{"compound": "YLuTa2O8", "space_group": "P2", "method": "MACE-MPA-0 (machine-learned potential)", "unit cell volume (Z = 1) [Å³]": 151.1, "volume per atom [Å³]": 12.59}
{"compound": "Sc1 Se4 Tl2 Y1", "space_group": "P2/m", "method": "PET-OMat-S (machine-learned potential)", "unit-cell volume [Å³]": 224.6, "number of atoms in the cell": 8, "volume per atom [Å³]": 28.07}